Simulation summary

Calculations on Sn on Bi's site in SrBi6O4(PO4)4 (P-1) (site 2i at 0.19 0.7 0.67) with r2SCAN with HSE06 band edges (remark: further charges may be stable) yield a luminescence band width at 300 K for capture of an electron by the defect with charge 0 of 0.72 eV.
With r2SCAN with HSE06 band edges, we obtain for a lanthanum-for-strontium substitution in SrWO4 (No. 125) (remark: further charges may be stable) a luminescence band width at 300 K for capture of a hole by the defect with charge 0 of 0.71 eV.
Calculations on a magnesium-for-indium substitution in orthorhombic perovskite LaInO3 with r2SCAN with HSE06 band edges yield a luminescence band width at 300 K for capture of an electron by the defect with charge 0 of 0.57 eV.
With r2SCAN with HSE06 band edges, we obtain for a vacant lithium site in wurtz-stannite Li2CdSiS4 (remark: further charges may be stable) a luminescence band width at 300 K for capture of an electron by the defect with charge 0 of 0.47 eV.
Calculations on Tm on Ba's site in Ba4Nb2O9 (P63/m) (site 4f at 1/3 2/3 0.14) with r2SCAN with HSE06 band edges yield a luminescence band width at 300 K for capture of a hole by the defect with charge 0 of 0.68 eV.
With r2SCAN with HSE06 band edges, we obtain for a vacant tin site in ordered Sn0.5Ge0.5O2 (No. 65) a luminescence band width at 300 K for capture of an electron by the defect with charge +1 of 0.54 eV.
Calculations on S on F's site in Ba3HfF10 (Cmcm) (site 8g at 0.16 0.6 0.25) with r2SCAN with HSE06 band edges (remark: further charges may be stable) yield a luminescence band width at 300 K for capture of an electron by the defect with charge 0 of 0.68 eV.
With r2SCAN with HSE06 band edges, we obtain for a nickel-for-magnesium substitution in geikielite (MgTiO3) (No. 148) (remark: further charges may be stable) a luminescence band width at 300 K for capture of an electron by the defect with charge +1 of 0.65 eV.
With r2SCAN with HSE06 band edges, we obtain for a lithium-for-zinc substitution in Zn2SiO4 phase III (remark: further charges may be stable) a luminescence band width at 300 K for capture of an electron by the defect with charge 0 of 0.76 eV.
With r2SCAN with HSE06 band edges, we obtain for interstitial Be in MgBeO2 (Pna21) (remark: further charges may be stable) a luminescence band width at 300 K for capture of a hole by the defect with charge +1 of 1.04 eV.
With hybrid DFT (HSE06), we obtain for W on Nb's site in wolframite-type ScNbO4 (P2/c) a luminescence band width at 300 K for capture of a hole by the defect with charge 0 of 0.72 eV.
With r2SCAN with HSE06 band edges, we obtain for a platinum-for-tantalum substitution in B-Ta2O5 a luminescence band width at 300 K for capture of an electron by the defect with charge 0 of 0.62 eV.
Calculations on a vacant potassium site in K2AgSb3O9 (No. 201) with r2SCAN with HSE06 band edges (remark: further charges may be stable) yield a luminescence band width at 300 K for capture of an electron by the defect with charge 0 of 0.60 eV.
Calculations on a phosphorus-for-sulfur substitution in RbPaS3 (No. 221) with r2SCAN+rVV10 with HSE06 band edges yield a luminescence band width at 300 K for capture of an electron by the defect with charge 0 of 0.35 eV.
With r2SCAN with HSE06 band edges, we obtain for a magnesium-for-gallium substitution in GaAlO3 (No. 33) (site 4a at 0.18 0.84 0.19) (remark: further charges may be stable) a luminescence band width at 300 K for capture of an electron by the defect with charge 0 of 0.77 eV.
Calculations on O vacancy in O3-NaRhO2 (R-3m) with r2SCAN with HSE06 band edges yield a luminescence band width at 300 K for capture of a hole by the defect with charge -1 of 0.40 eV.
With r2SCAN+rVV10 with HSE06 band edges, we obtain for Zr on Bi's site in bismuthinite (Bi2S3) (Pnma) (site 4c at 0.01 0.25 0.17) (remark: further charges may be stable) a luminescence band width at 300 K for capture of an electron by the defect with charge +2 of 0.27 eV.
Calculations on a tungsten-for-niobium substitution in Ba3ZnNb2O9 (No. 164) with r2SCAN with HSE06 band edges (remark: further charges may be stable) yield a luminescence band width at 300 K for capture of a hole by the defect with charge 0 of 0.64 eV.
Calculations on a nitrogen-for-oxygen substitution in BaGeTeO6 (No. 188) with r2SCAN with HSE06 band edges yield a luminescence band width at 300 K for capture of a hole by the defect with charge -1 of 0.68 eV.
Calculations on a vacant oxygen site in SnTe3O8 (No. 206) (site 16c at 0.17 0.17 0.17) with r2SCAN with HSE06 band edges (remark: further charges may be stable) yield a luminescence band width at 300 K for capture of a hole by the defect with charge 0 of 0.63 eV.
Calculations on a nitrogen-for-oxygen substitution in BiTa7O19 (No. 188) (site 12l at 0.1 0.38 0.06) with r2SCAN with HSE06 band edges (remark: further charges may be stable) yield a luminescence band width at 300 K for capture of an electron by the defect with charge 0 of 0.66 eV.
With r2SCAN with HSE06 band edges, we obtain for Ca vacancy in Ca4MgSi2N6 (Fddd) (site 16g at 0.12 0.12 0.47) (remark: further charges may be stable) a luminescence band width at 300 K for capture of an electron by the defect with charge -1 of 0.50 eV.
Calculations on an iron-for-tantalum substitution in Ta9VO25 (No. 82) (site 8g at 0.12 0.68 1.0) with r2SCAN with HSE06 band edges (remark: further charges may be stable) yield a luminescence band width at 300 K for capture of an electron by the defect with charge -1 of 0.80 eV.
Calculations on a vacant silicon site in pabstite (BaSnSi3O9) with r2SCAN with HSE06 band edges yield a luminescence band width at 300 K for capture of a hole by the defect with charge -2 of 0.69 eV.
With r2SCAN with HSE06 band edges, we obtain for a selenium-for-phosphorus substitution in HgP2 (No. 96) (site 8b at 0.02 0.02 0.63) a luminescence band width at 300 K for capture of a hole by the defect with charge -1 of 0.36 eV.
With r2SCAN with HSE06 band edges, we obtain for a germanium-for-phosphorus substitution in MgP2 (No. 96) (site 8b at 0.2 0.72 0.44) a luminescence band width at 300 K for capture of a hole by the defect with charge -1 of 0.27 eV.
With r2SCAN+rVV10 with HSE06 band edges, we obtain for a hafnium interstitial in HfSnS3 (No. 62) (remark: further charges may be stable) a luminescence band width at 300 K for capture of an electron by the defect with charge +4 of 0.29 eV.
With r2SCAN+rVV10 with HSE06 band edges, we obtain for an iron-for-calcium substitution in ordered Ca3SbAs0.5P0.5 (No. 14) (site 4e at 0.37 0.05 0.25) a luminescence band width at 300 K for capture of an electron by the defect with charge +1 of 0.30 eV.
Calculations on an indium interstitial in In2Ti2O7 (No. 12) with r2SCAN with HSE06 band edges yield a luminescence band width at 300 K for capture of a hole by the defect with charge +1 of 0.61 eV.
With r2SCAN+rVV10 with HSE06 band edges, we obtain for a lithium-for-strontium substitution in Sr2GaAlSe5 (No. 36) (site 4a at 0 0.12 0) (remark: further charges may be stable) a luminescence band width at 300 K for capture of an electron by the defect with charge 0 of 0.49 eV.
Calculations on Ni on Ga's site in Ga4TiO8 (C2/m) (site 4i at 0.24 0 0.64) with r2SCAN with HSE06 band edges (remark: further charges may be stable) yield a luminescence band width at 300 K for capture of an electron by the defect with charge 0 of 0.68 eV.
Calculations on a fluorine-for-oxygen substitution in M'-LuTaO4 (site 4g at 0.25 0.08 0.59) with r2SCAN with HSE06 band edges yield a luminescence band width at 300 K for capture of a hole by the defect with charge 0 of 0.65 eV.